Simulation summary

r2SCAN run on Y3Al (space group P63/mmc) finished: Y local moment = 0.28 μB, Al local moment = -0.07 μB
r2SCAN run on rhombohedral PuY₃Rb₃O₈ (space group R3̄m, #166) finished: Pu local moment = 3.56 μB
r2SCAN run on hexagonal Co₃Ti₅ (space group P6₃/mcm, #193) finished: Co local moment = -0.22 μB
r2SCAN run on PuAm6O12 (space group R-3) finished: Pu local moment = 3.21 μB, Am local moment = 5.20 μB
r2SCAN+rVV10 run on triclinic C₁₆H₂₀CoO₁₀ (space group P1̄, #2) finished: Co local moment = 2.60 μB
r2SCAN run on cubic Mn₂NiTe₄ (space group Fd3̄m, #227) finished: Ni local moment = -0.83 μB, Mn local moment = 3.92 μB, Te local moment = -0.13 μB
r2SCAN run on monoclinic TcGaCa₂O₆ (space group P2₁/c, #14) finished: Tc local moment = 1.13 μB
r2SCAN run on VFe6Rh (space group P4/mmm) finished: V local moment = -1.80 μB, Rh local moment = 0.97 μB
r2SCAN+U run on rhombohedral Fe₂BiCaO₆ (space group R3, #146) finished: Bi local moment = 0.09 μB
r2SCAN run on tetragonal Pd₁₂RhMn₃ (space group P4/mmm, #123) finished: Rh local moment = 1.26 μB
r2SCAN+rVV10 run on FrCuCmS3 (space group Cmcm) finished: Cu local moment = -0.29 μB, local magnetic moment on Cm = 6.54 μB
r2SCAN+rVV10 run on orthorhombic CrCuSrTe₃ (space group Cmcm, #63) finished: Cu local moment = -0.05 μB, Cr local moment = 3.36 μB
r2SCAN run on orthorhombic GaBa₂Si (space group Amm2, #38) finished: Ga local moment = 0.08 μB
r2SCAN+rVV10 run on orthorhombic Au₂Y₅Te₂ (space group Cmce, #64) finished: Au local moment = 0.03 μB
r2SCAN run on rhombohedral Ni₉Hf₂Y (space group R3̄m, #166) finished: Hf local moment = -0.03 μB
r2SCAN+U+rVV10 run on triclinic MnTlK₂Cl₈ (space group P1̄, #2) finished: Mn local moment = 3.75 μB